Calculated properties

[r2SCAN meta-GGA] B impurity in Pt at T = 650 K: segregation energy at the most favourable site = -1.16 eV, ΔV per solute atom = 9.26 Å^3